Q: What does r2SCAN give for Ir2PtZn8 (Cmmm)?
A: The total DOS at the Fermi energy calculated with SOC is 0.40 per eV per atom and the atomization energy per atom with SOC is 2.96 eV atom⁻¹.

Q: What does r2SCAN with spin–orbit coupling give for holes in Li3SmBi2 (P-3m1) (remark: The undoped crystal's own electrons and holes change the coefficient by 10 μV/K or more up to 10²⁰ per cm³ at 300 K, up to 10²⁰ at 600 K and up to 10²⁰ at 900 K, and the second set's often at heavier doping and lower temperature too. Those values, of which some even have their sign reversed, hang on the overlap, and on giving electrons and holes the same relaxation time. r2SCAN can close a real gap. In the DFT code and without spin-orbit coupling, HSE06 gives these bands no gap)?
A: The (PF/τ)_max (300 K) is 2.1 ×10¹⁰ W/(m K² s), the (PF/τ)_max (600 K) is 7.6 ×10¹⁰ W/(m K² s) and the (PF/τ)_max (900 K) is 16 ×10¹⁰ W/(m K² s).

Q: What does LDA give for fergusonite LuNbO4 (C2/c) (remark: doubtful: it includes the strain energy of another functional's geometry)?
A: The ΔHf is -3.45 eV atom⁻¹.

Task: estimate the r2SCAN+rVV10 with HSE06 band edges result for a hexagonal Re(10-10)/cubic BP(100) Schottky contact (remark: this method failed a lab check: a barrier's change between two metals on one substrate).
Answer: Ec − EF at the interface 1.15 eV and EF − Ev at the interface 0.799 eV

Q: What does r2SCAN give for a random alloy of Ba2Mg0.25Zn0.75TeO6 (Fm-3m)?
A: The average Mg–O nearest-neighbor distance is 2.13 Å and the average Zn–O nearest-neighbor distance is 2.13 Å.

Q: What does r2SCAN+rVV10 give for TlGaS (P31m)?
A: The average volume per atom is 23.6 A^3/atom.

Task: estimate the r2SCAN result for MnPd4PtP (P4/mmm).
Answer: lightness (L*) 81, a* coordinate in CIELAB color space -1, colour coordinate b* 5 and CIELAB chroma C* 5

Task: estimate the r2SCAN+rVV10 shifted to the HSE06 gap result for C12H18N4O6U (P-1).
Answer: static refractive index n(0) 1.68, electronic contribution to the dielectric constant 2.83, real refractive index (589 nm) 1.71, optical anisotropy Δn in the long-wavelength limit 0.149, refractive-index anisotropy at 589 nm 0.159 and Vd 35